CTi3 [P3m1, #156]
functional: r2SCAN meta-GGA
volume per atom: 14.3 Å³ per atom